crystal & symmetry & case & functional & result \\
\hline
VRuIrGa & F$\bar{4}$3m, #216 & - & TM & electronic density of states near the Fermi level (within about 0.2 eV) 0.763 states/eV per atom; ⟨v$_F$⟩ 1.652 10⁵ m/s; spin polarization ratio near the Fermi energy 91.99 %; maximum local spin moment 0.954 μ_B \\
K$_3$Ce$_3$HgSe$_8$ & C2/m, #12 & - & r²SCAN+rVV10 & average Bader volume of K 22.1 Å³; average Bader volume of Ce 20.2 Å³; average Bader volume of Hg 24.8 Å³; average Bader volume of Se 39.1 Å³ \\
monoclinic ULi$_{2}$Cs$_{2}$Se$_{4}$ & C2/m & - & r²SCAN+rVV10 & mean net atomic charge of Cs from Bader analysis 0.78 e; mean net atomic charge of Li from Bader analysis 0.87 e; mean net atomic charge of U from Bader analysis 1.99 e; mean net atomic charge of Se from Bader analysis -1.32 e \\
BeGeN$_2$ & I$\bar{4}$2d, #122 & +1.6% biaxial strain in the (100) plane & TM & E$_{strained}$ − E$_{unstrained}$ 4.697 meV per atom; average in-plane stress (tensile positive) 5.318 GPa \\
Sr$_2$Ni$_2$GeN & Immm, #71 & - & DFT-r2SCAN & colour parameter L* 77; redness (a*) -7; CIELAB b* 9; CIE 1976 a,b chroma 11 \\
Sr$_6$RhBi$_2$ & P2$_1$/c, #14 & - & r²SCAN+rVV10 & theoretical SOC-corrected band gap 0.00 eV \\
Au$_7$Cu$_2$ & P$\bar{6}$2m, #189 & - & PET-OMAD-S (machine-learned potential) & ΔE$_f$ 0.01 eV/atom \\
C$_{15}$H$_{12}$Au$_2$Cl$_6$N$_4$ & P$\bar{1}$, #2 & - & r²SCAN+rVV10 & energy above the ground-state hull 289 meV per atom; atomization energy per atom 4.66 eV/atom; theoretical density 2.80 g/cm^3; E$_{form}$ (SOC) -0.093 eV/atom \\
CuMnGaSe$_3$ & Cm, #8 & at 300 K & DFT-r2SCAN & κ$_{ph}$ ∥ a 5.0 W/m·K; lattice thermal conductivity along [010] 6.1 W/m·K; LTC along the c-axis 5.2 W/m·K \\
Ti$_2$GaN MAX phase & - & +2.25% uniaxial strain along [0001], other dimensions held & DFT-r2SCAN & electronic density of states near the Fermi level (within about 0.2 eV) 0.410 states/eV per atom; E$_{strained}$ − E$_{unstrained}$ 6.035 meV per atom; axial stress under uniaxial loading (tensile positive) 6.485 GPa \\
K$_6$O$_2$Te & P$\bar{3}$1m, #162 & on the lattice of K6O2Se & DFT-r2SCAN & lowest Γ-point phonon frequency excluding acoustic modes (imaginary reported as negative) -30.42 cm⁻¹ \\
3R-tantalum disulphide & - & - & r²SCAN+rVV10 & electron band mass 1.90 m_e \\